formula & space group & case & functional & remark & transition-state energy for splitting H2 in r2SCAN [eV] \\
\hline
beta-Cu2V2O7 & C2/c & (100) surface & r2SCAN & on (100), next to Cu, O and V & 0.40 \\